DFT results

Compound & Symmetry & Method & Remark & Result \\
\hline
YNiSi3 & Cmmm & r²SCAN & - & unit cell volume (20 atoms) 325.0 Å³ \\
LaMo2Ga2C & P4/mmm & r2SCAN+SOC & - & unit cell volume (Z = 1) 103.7 Å³ \\
AsSbSe$_{4}$ & C2 & r2SCAN+rVV10 & - & unit cell volume 647.0 Å³; number of atoms in the cell 24 \\
Cu2ZnSiTe2S2 & Fmm2 & r²SCAN & - & unit cell volume (32 atoms) 704.6 Å³; volume per atom 22.02 Å³ \\
PtNi5 & P-3m1 & PBEsol & - & unit cell volume (Z = 1) 68.71 Å³ \\
face-centered cubic Au & - & PET-OMat-S (machine-learned potential) & - & unit cell volume (4 atoms) 71.76 Å³ \\
monoclinic GeMnO$_{3}$ & - & rigid-ion Morse (force field) & not the ground state & unit cell volume (40 atoms) 491.5 Å³; volume per atom 12.29 Å³ \\
AgSeY$_{2}$ & Cmcm & r²SCAN & - & unit cell volume 392.3 Å³; number of formula units Z 4 \\
perovskite potassium trifluorozincate & Pm-3m & LDA & - & unit cell volume 62.26 Å³; number of formula units Z 1; volume per atom 12.45 Å³ \\
Sr2AsI & R-3m & PBEsol & - & unit cell volume (hexagonal axes, Z = 3) 415.7 Å³ \\
La2SiO4 & P1 & r²SCAN & - & unit cell volume (Z = 4) 459.5 Å³ \\
Al$_{2}$Co$_{5}$Zr & R$\bar{3}$m & PBEsol & doubtful & unit cell volume (hexagonal axes) 293.8 Å³; number of formula units Z 3; volume per atom 12.24 Å³ \\
AsCdCs & P4/nmm & r²SCAN & - & unit cell volume (Z = 2) 191.6 Å³ \\
TaAs2 & P-1 & r²SCAN & - & unit cell volume (Z = 2) 108.5 Å³ \\
Cd$_{2}$CuTi$_{6}$ & Fmmm & HSE06 & - & unit cell volume (36 atoms) 626.2 Å³; volume per atom 17.40 Å³ \\
CrCuF$_{6}$ & R$\bar{3}$ & r2SCANh & - & unit cell volume (hexagonal axes, Z = 3) 263.5 Å³ \\
AlGaInN$_{3}$ & P3m1 & PBEsol & - & unit cell volume 148.6 Å³; number of atoms in the cell 12; volume per atom 12.38 Å³ \\
SnTe$_{3}$ & P4/mmm & PBEsol & - & unit cell volume (4 atoms) 124.6 Å³; volume per atom 31.16 Å³ \\
CuSe2 & Pnnm & PBEsol & - & unit cell volume 113.6 Å³; number of atoms in the cell 6 \\
alpha-quartz O$_{2}$Si & P3$_{2}$21 & PET-OMat-S (machine-learned potential) & - & unit cell volume 119.6 Å³; number of atoms in the cell 9 \\
Al$_{2}$As$_{3}$Ga & C222 & GFN1-xTB (tight binding) & - & unit cell volume 538.3 Å³; number of formula units Z 4 \\
La$_{3}$O$_{11}$Re$_{3}$ & Pn$\bar{3}$ & PBEsol & - & unit cell volume 826.9 Å³; number of formula units Z 4; volume per atom 12.16 Å³ \\
BaCuF$_{7}$La & P1 & r²SCAN & - & unit cell volume 289.2 Å³; number of formula units Z 2 \\
In$_{2}$NP & P$\bar{4}$m2 & PET-OMAD-S (machine-learned potential) & - & unit cell volume (Z = 1) 80.13 Å³; volume per atom 20.03 Å³ \\